| compound | symmetry | theory | calculated least direct gap [eV] | calculated band gap with spin-orbit coupling [eV] | calculated least direct gap with spin-orbit coupling [eV] |
|---|---|---|---|---|---|
| Y2Te3 | R-3 | HSE06 | 1.84 | 1.27 | 1.52 |